Calculated properties

DFT (PBEsol) gives C15 NbCr2 (Fd-3m) a spin magnetic moment of Nb of 0.00 μB and a spin magnetic moment of Cr of 0.00 μB.